MgPt2Au8 (space group C2/m) by r²SCAN => unscreened Drude plasma frequency ħω_p 6.09 eV, smallest eigenvalue of the unscreened plasma frequency tensor 5.93 eV, −ε_1/ε_2 at 633 nm 0.55, percentage of solar radiation absorbed by an opaque slab 31 %, visible light transmission (VLT) through a 10 nm film 30 %, width of the energy range where the principal components of Re ε differ in sign 0.00 eV
Ca2Zn4InGa3 (space group P-4m2) by r²SCAN => real part of the dielectric function at 633 nm 0.35, imaginary part of the dielectric constant at a wavelength of 633 nm 21
amorphous Hf50La29Zr21 oxynitride with 17% N by r2SCAN with HSE06's shift (remark: a learned potential made the glass) => calculated Tauc optical gap 3.892 eV, real part of the refractive index at 633 nm 2.238
GeO5Sr3 (space group P4/ncc) by an estimate of Ce³⁺'s light (r2SCAN+U ΔSCF and a learned potential's force constants, scaled to measurement) => estimated photon energy of 5d → 4f emission from trivalent cerium 2.62 eV